First-principles data

PBEsol with the coupling to phonons run on LaBN [Cmcm, #63] finished: Sommerfeld constant γ = 3.55 mJ/(mol K²)